{"formula": "V3Mn2Fe", "sg": "P-3m1, #164", "case": "double counting: fixed, bands: pbesol, kelvin: 600", "xc": "PBEsol+DMFT at 600 K with a fixed double counting, paramagnetic", "DMFT spectral gap in the paramagnetic state [eV]": 0.0, "mass enhancement m*/m from DFT+DMFT": 1.36, "DMFT Sommerfeld coefficient per mole of formula units [mJ/(mol K²)]": 17.6, "largest long-lived local moment along one axis in paramagnetic DMFT [μ_B]": 0.48, "largest equal-time local moment along one axis in DMFT [μ_B]": 1.84}
{"formula": "MnFe4N5", "sg": "I-4, #82", "case": "j: 1.1, double counting: following, bands: r2scan, kelvin: 600", "xc": "r2SCAN+DMFT at 600 K with J = 1.1 eV, paramagnetic", "DMFT spectral gap in the paramagnetic state [eV]": 0.0}
{"formula": "MAX-phase Mn2GaC", "xc": "PBEsol+DMFT at 600 K with a fixed double counting, paramagnetic", "DMFT spectral gap in the paramagnetic state [eV]": 0.0, "largest equal-time local moment along one axis in DMFT [μ_B]": 2.47, "long-lived local magnetic moment (DMFT) [μ_B]": 1.68}
{"formula": "Mg4Fe4Co2AlGe6", "sg": "Cmm2", "case": "double counting: fixed, bands: pbesol, kelvin: 600", "xc": "PBEsol+DMFT at 600 K with a fixed double counting, paramagnetic", "DMFT spectral gap in the paramagnetic state [eV]": 0.0, "mass enhancement m*/m from DFT+DMFT": 2.63, "DMFT Sommerfeld coefficient per mole of formula units [mJ/(mol K²)]": 90.7, "largest long-lived local moment along one axis in paramagnetic DMFT [μ_B]": 1.23, "largest equal-time local moment along one axis in DMFT [μ_B]": 2.07}
{"formula": "NiPd7Te", "sg": "Amm2, #38", "case": "double counting: fixed, bands: r2scan, kelvin: 600", "xc": "r2SCAN+DMFT at 600 K with a fixed double counting, paramagnetic", "DMFT spectral gap in the paramagnetic state [eV]": 0.0, "largest long-lived local moment along one axis in paramagnetic DMFT [μ_B]": 0.81, "largest equal-time local moment along one axis in DMFT [μ_B]": 1.04}
{"formula": "Cu3FeGaRh3O9", "sg": "P3m1, #156", "case": "double counting: following, bands: pbesol, kelvin: 600", "xc": "PBEsol+DMFT at 600 K, paramagnetic", "DMFT spectral gap in the paramagnetic state [eV]": 1.5, "largest long-lived local moment along one axis in paramagnetic DMFT [μ_B]": 4.59, "largest equal-time local moment along one axis in DMFT [μ_B]": 4.63}
{"formula": "LuFe", "sg": "Cmcm, #63", "case": "double counting: fixed, bands: r2scan, kelvin: 600", "xc": "r2SCAN+DMFT at 600 K with a fixed double counting, paramagnetic", "DMFT spectral gap in the paramagnetic state [eV]": 0.0}
{"formula": "Fe3Ni2Cu3", "sg": "P2/m", "xc": "PBEsol+DMFT at 600 K with a fixed double counting, paramagnetic", "DMFT spectral gap in the paramagnetic state [eV]": 0.0, "largest equal-time local moment along one axis in DMFT [μ_B]": 2.58, "largest long-lived local moment along one axis in paramagnetic DMFT [μ_B]": 2.25}
{"formula": "tetragonal Heusler Pt2MnGa", "case": "double counting: fixed, kelvin: 600", "xc": "r2SCAN+DMFT at 600 K with a fixed double counting, paramagnetic", "DMFT spectral gap in the paramagnetic state [eV]": 0.0, "largest long-lived local moment along one axis in paramagnetic DMFT [μ_B]": 3.81, "largest equal-time local moment along one axis in DMFT [μ_B]": 3.93}
{"formula": "Ti6C5", "sg": "C2/m, #12", "xc": "r2SCAN+DMFT at 600 K with a fixed double counting, paramagnetic", "DMFT spectral gap in the paramagnetic state [eV]": 0.0, "mass enhancement m*/m from DFT+DMFT": 1.10, "DMFT Sommerfeld coefficient per mole of formula units [mJ/(mol K²)]": 7.0, "largest equal-time local moment along one axis in DMFT [μ_B]": 1.50, "largest long-lived local moment along one axis in paramagnetic DMFT [μ_B]": 0.05}
{"formula": "CrTiTaS2", "sg": "I4mm, #107", "case": "double counting: fixed, bands: pbesol, kelvin: 600", "xc": "PBEsol+DMFT at 600 K with a fixed double counting, paramagnetic", "DMFT spectral gap in the paramagnetic state [eV]": 0.0, "mass enhancement m*/m from DFT+DMFT": 1.14, "DMFT Sommerfeld coefficient per mole of formula units [mJ/(mol K²)]": 4.0, "long-lived local magnetic moment (DMFT) [μ_B]": 0.08, "largest equal-time local moment along one axis in DMFT [μ_B]": 1.73}
{"formula": "LiVTe2", "sg": "C2/m, #12", "case": "double counting: fixed, bands: r2scan, kelvin: 600", "xc": "r2SCAN+DMFT at 600 K with a fixed double counting, paramagnetic", "DMFT spectral gap in the paramagnetic state [eV]": 0.0, "long-lived local magnetic moment (DMFT) [μ_B]": 2.26, "DMFT instantaneous local magnetic moment [μ_B]": 2.616}
{"formula": "NiPdSi", "sg": "P-62m", "xc": "r2SCAN+DMFT at 600 K with a fixed double counting, paramagnetic", "DMFT spectral gap in the paramagnetic state [eV]": 0.0, "mass enhancement m*/m from DFT+DMFT": 1.07, "DMFT Sommerfeld coefficient per mole of formula units [mJ/(mol K²)]": 1.7, "DMFT instantaneous local magnetic moment [μ_B]": 0.909, "long-lived local magnetic moment (DMFT) [μ_B]": 0.00}
{"formula": "FeAl6Sn2", "sg": "P-62m", "xc": "r2SCAN+DMFT at 600 K with a fixed double counting, paramagnetic", "DMFT spectral gap in the paramagnetic state [eV]": 0.0, "mass enhancement m*/m from DFT+DMFT": 1.06, "DMFT Sommerfeld coefficient per mole of formula units [mJ/(mol K²)]": 4.4, "largest equal-time local moment along one axis in DMFT [μ_B]": 1.55, "largest long-lived local moment along one axis in paramagnetic DMFT [μ_B]": 0.04}
{"formula": "MnV11N6", "sg": "Cm, #8", "case": "double counting: following, bands: pbesol, kelvin: 600", "xc": "PBEsol+DMFT at 600 K, paramagnetic", "DMFT spectral gap in the paramagnetic state [eV]": 0.0, "long-lived local magnetic moment (DMFT) [μ_B]": 1.86, "DMFT instantaneous local magnetic moment [μ_B]": 2.66}
{"formula": "MnAl8B18", "sg": "R-3m, #166", "case": "double counting: fixed, bands: r2scan, kelvin: 600", "xc": "r2SCAN+DMFT at 600 K with a fixed double counting, paramagnetic", "DMFT spectral gap in the paramagnetic state [eV]": 0.0, "long-lived local magnetic moment (DMFT) [μ_B]": 1.68, "DMFT instantaneous local magnetic moment [μ_B]": 2.36}
{"formula": "Fe3CoGa", "sg": "R-3m, #166", "case": "double counting: fixed, bands: pbesol, kelvin: 600", "xc": "PBEsol+DMFT at 600 K with a fixed double counting, paramagnetic", "DMFT spectral gap in the paramagnetic state [eV]": 0.0, "largest long-lived local moment along one axis in paramagnetic DMFT [μ_B]": 2.54, "largest equal-time local moment along one axis in DMFT [μ_B]": 2.75}
{"formula": "V4Rh", "sg": "C2/m, #12", "xc": "PBEsol+DMFT at 600 K with a fixed double counting, paramagnetic", "DMFT spectral gap in the paramagnetic state [eV]": 0.0, "mass enhancement m*/m from DFT+DMFT": 1.26, "DMFT Sommerfeld coefficient per mole of formula units [mJ/(mol K²)]": 10.8, "largest equal-time local moment along one axis in DMFT [μ_B]": 1.89, "largest long-lived local moment along one axis in paramagnetic DMFT [μ_B]": 0.21}